DFT results

According to r2SCAN, orthorhombic Ba$_{2}$Zn$_{5}$Sn$_{3}$ (Ibam) has an electron occupation of the 5p subshell per barium atom of 6.0, an occupied Ba 5p band centre relative to E$_{F}$ of -13.70 eV, an electron occupation of the 3d subshell per zinc atom of 10, an occupied Zn 3d band centre relative to E$_{F}$ of -7.47 eV, an electron occupation of the 5s subshell per tin atom of 1.7 and an occupied Sn 5s band centre relative to E$_{F}$ of -7.36 eV.
At the r²SCAN+rVV10 level, orthorhombic La$_{3}$SbP (Pnma) shows an electron occupation of the 5p subshell per antimony atom of 3.7, an occupied Sb 5p band centre relative to E$_{F}$ of -2.54 eV, an electron occupation of the 3p subshell per phosphorus atom of 3.6 and an occupied P 3p band centre relative to E$_{F}$ of -2.86 eV.
At the r2SCAN level, orthorhombic Ca$_{3}$C$_{3}$Se (Cmmm) shows an electron occupation of the 2p subshell per carbon atom of 3.6, an electron occupation of the 4p subshell per selenium atom of 5.4 and a DOS-weighted average of E − E$_{VBM}$ over occupied Se 4p states of -2.99 eV.
At the r²SCAN+U+rVV10 level, Ni(NO3)2·2H2O (P21/c) shows an electron occupation of the 2p subshell per oxygen atom of 4.6 and a DOS-weighted average of E − E$_{VBM}$ over occupied O 2p states of -3.80 eV.
According to r2SCAN, tetragonal LaTa$_{2}$Al$_{4}$ (I4/mmm) has an electron occupation of the 3p subshell per aluminum atom of 2.2 and an occupied Al 3p band centre relative to E$_{F}$ of -2.81 eV.
At the r²SCAN+rVV10 level, rhombohedral In$_{2}$TaNb$_{2}$S$_{6}$ (R32) shows an electron occupation of the 5s subshell per indium atom of 1.6, an occupied In 5s band centre relative to E$_{F}$ of -3.74 eV, an electron occupation of the 5p subshell per indium atom of 1.2, an electron occupation of the 5d subshell per tantalum atom of 3.9, an electron occupation of the 4d subshell per niobium atom of 4.2 and an electron occupation of the 3p subshell per sulfur atom of 4.4.
According to r2SCAN, monoclinic K$_{2}$Te$_{2}$O$_{5}$ (P2$_{1}$/c) has an electron occupation of the 2p subshell per oxygen atom of 5.0 and a DOS-weighted average of E − E$_{VBM}$ over occupied O 2p states of -2.17 eV.
According to r2SCAN, cubic Zr$_{4}$As$_{3}$ (I$\bar{4}$3d) has an electron occupation of the 4d subshell per zirconium atom of 3.2, an occupied Zr 4d band centre relative to E$_{F}$ of -2.68 eV, an electron occupation of the 4s subshell per arsenic atom of 1.5, an occupied As 4s band centre relative to E$_{F}$ of -12.06 eV, an electron occupation of the 4p subshell per arsenic atom of 3.7 and an occupied As 4p band centre relative to E$_{F}$ of -4.20 eV.
According to r2SCAN, RuZnSn (I4/mmm) has an electron occupation of the 4d subshell per ruthenium atom of 7.8, an occupied Ru 4d band centre relative to E$_{F}$ of -2.24 eV, an electron occupation of the 3d subshell per zinc atom of 10, an occupied Zn 3d band centre relative to E$_{F}$ of -7.59 eV, an electron occupation of the 5s subshell per tin atom of 1.4 and an occupied Sn 5s band centre relative to E$_{F}$ of -7.66 eV.
According to r2SCAN, monoclinic TaSbO$_{4}$ (Pc) has an electron occupation of the 2p subshell per oxygen atom of 4.9 and a DOS-weighted average of E − E$_{VBM}$ over occupied O 2p states of -3.80 eV.
According to r²SCAN+rVV10, hexagonal TlYSe$_{2}$ (P6$_{3}$/mmc) has an electron occupation of the 6s subshell per thallium atom of 1.9, a DOS-weighted average of E − E$_{VBM}$ over occupied Tl 6s states of -4.91 eV, an electron occupation of the 6p subshell per thallium atom of 0.9, an electron occupation of the 4d subshell per yttrium atom of 1.8, an electron occupation of the 4p subshell per selenium atom of 4.7 and a DOS-weighted average of E − E$_{VBM}$ over occupied Se 4p states of -2.55 eV.
According to r²SCAN+rVV10, monoclinic CsAgLaBr$_{6}$ (C2) has an electron occupation of the 5p subshell per cesium atom of 6.0, a DOS-weighted average of E − E$_{VBM}$ over occupied Cs 5p states of -7.01 eV, an electron occupation of the 4d subshell per silver atom of 9.6, a DOS-weighted average of E − E$_{VBM}$ over occupied Ag 4d states of -3.40 eV, an electron occupation of the 5d subshell per lanthanum atom of 1.6 and an electron occupation of the 4f subshell per lanthanum atom of 0.2.
At the r2SCAN level, monoclinic AgInO(SO$_{4}$) (C2/c) shows an electron occupation of the 4d subshell per silver atom of 9.9, a DOS-weighted average of E − E$_{VBM}$ over occupied Ag 4d states of -1.30 eV, an electron occupation of the 5s subshell per indium atom of 0.6, a DOS-weighted average of E − E$_{VBM}$ over occupied In 5s states of -5.94 eV, an electron occupation of the 5p subshell per indium atom of 0.7 and a DOS-weighted average of E − E$_{VBM}$ over occupied In 5p states of -5.37 eV.
According to r2SCAN, Ag3Ga4 (C2/m) has an electron occupation of the 4d subshell per silver atom of 9.7, an occupied Ag 4d band centre relative to E$_{F}$ of -5.50 eV, an electron occupation of the 4s subshell per gallium atom of 1.3, an occupied Ga 4s band centre relative to E$_{F}$ of -5.97 eV, an electron occupation of the 4p subshell per gallium atom of 2.1 and an occupied Ga 4p band centre relative to E$_{F}$ of -3.70 eV.
At the r2SCAN level, orthorhombic Ba$_{2}$Cu$_{3}$Zn (Fmmm) shows an electron occupation of the 5p subshell per barium atom of 6.0, an occupied Ba 5p band centre relative to E$_{F}$ of -13.93 eV, an electron occupation of the 3d subshell per copper atom of 9.9, an occupied Cu 3d band centre relative to E$_{F}$ of -2.91 eV, an electron occupation of the 3d subshell per zinc atom of 10 and an occupied Zn 3d band centre relative to E$_{F}$ of -7.56 eV.
At the r2SCAN level, hexagonal Hf$_{3}$CuAu$_{2}$Zn$_{3}$ (P$\bar{6}$2m) shows an electron occupation of the 5d subshell per hafnium atom of 3.4, an occupied Hf 5d band centre relative to E$_{F}$ of -2.57 eV, an electron occupation of the 3d subshell per copper atom of 9.7, an occupied Cu 3d band centre relative to E$_{F}$ of -3.47 eV, an electron occupation of the 5d subshell per gold atom of 9.4 and an occupied Au 5d band centre relative to E$_{F}$ of -5.96 eV.